DFT results

## NiSn2Te3 (P4/mmm)
r²SCAN+rVV10 results
density: 6.58 g/cm³
energy above competing phases: 249 meV/atom
cohesive energy: 3.25 eV/atom
states at Fermi level: 0.77 per eV per atom

## ScTi2N3 (Immm), (010)-oriented surface, ScTi2N3-terminated, with ScTi2N3 beneath
DFT-r2SCAN results
tensile surface stress averaged over directions: 3.8 N/m

## Li2Sn(OH)6·2H2O (P2_1/c), at T = 300 K
r²SCAN+rVV10 results
frequency below which heat is carried (50%): 61 cm-1
frequency below which heat is carried (90%): 157 cm-1

## V3S5 (P1), (01-1)-oriented surface, terminated by a half-occupied layer of V, with 5 S beneath, from the bulk band edges
DFT-r2SCAN results
surface ionization energy: 5.0 eV

## H-type La2Si2O7, interstitial lanthanum
r²SCAN with HSE06 band edges results
remark: further charges may be stable
emission width at 300 K (hole capture at charge +2): 0.56 eV

## bilayer with MoSe2 on top of Mo0.75W0.25Te2
r²SCAN+rVV10 with HSE06 band edges results
remark: this method failed a lab check: barrier for holes
hole barrier from the lower sheet into the upper: 0.554 eV

## CaNiF6 (R-3)
DFT-PBEsol results
lowest optical phonon at the zone centre (negative if imaginary): 112.8 cm⁻¹
mean electronic relative permittivity: 3.064
long-wavelength refractive index (mean over directions): 1.750

## Zr2AuIn (P4/mmm)
DFT-r2SCAN results
remark: elastically unstable
density: 10 g/cm³

## Ac2O2S (P-3m1)
DFT-HSE06 results
calculated least direct gap: 4.23 eV
calculated band gap with spin-orbit coupling: 4.01 eV

## C10H12CuN8O (P-1)
r²SCAN+rVV10 shifted to the HSE06 gap results
refractive index at long wavelengths: 1.78
electronic permittivity: 3.17
refractive index at 589 nm: 1.83
birefringence at long wavelengths: 0.393
birefringence at 589 nm: 0.429
Abbe number: 22

## 8H-SiC, cobalt dopant on a silicon site, on the 2b lattice site, (x, y, z) = (1/3, 2/3, 0.12)
DFT-HSE06 results
remark: further charges may be stable
zero phonon line (hole capture at charge -1): 1.37 eV
relaxation energy (hole capture at charge -1): 0.27 eV
mean phonon energy (hole capture at charge -1): 87 meV
lower bound on the Huang Rhys factor (hole capture at charge -1): 3.1
classical barrier to nonradiative capture (hole capture at charge -1): 1.10 eV
emission peak if radiative (hole capture at charge -1): 1.10 eV

## FrTlCl3 (R-3)
DFT-HSE06 results
calculated band gap: 1.6 eV

## Sr3AlSb3 (Cmce), positive charge carriers (holes)
HSE06 + spin-orbit coupling results
highest power factor over relaxation time (300 K): 5.2 ×10¹⁰ W/(m K² s)
highest power factor over relaxation time (600 K): 13 ×10¹⁰ W/(m K² s)
highest power factor over relaxation time (900 K): 19 ×10¹⁰ W/(m K² s)

## Cu6AgSn (P-6m2)
DFT-r2SCAN results
states at the Fermi level: 0.28 per eV per atom

## GaAl3N3As (Cm), at 8 GPa
DFT-PBEsol results
remark: without LO-TO splitting
highest zone-center phonon frequency: 673 cm-1

## ordered TiIn0.5Ga0.5 (P4/mmm)
DFT-r2SCAN results
interband ε2 (3 eV): 13
interband ε2 (5 eV): 16